Calculated properties

B₄CuNi₅ (space group C2/m, no. 12) was studied in GGA-PBE, where its net magnetic moment equals 0.00 μB/formula unit. Within r²SCAN, 3R-La₂Ni₇ is found to have a net magnetic moment of 1.32 μB/formula unit. Within r²SCAN, AlCLu (space group Cmcm, no. 63) is found to have a net magnetic moment of 0.00 μB/formula unit. Within DFT-LDA, Co2NiSn (space group P4/mmm) (remark: another spin order may be lower) is found to have a net magnetic moment of 2.00 μB/formula unit.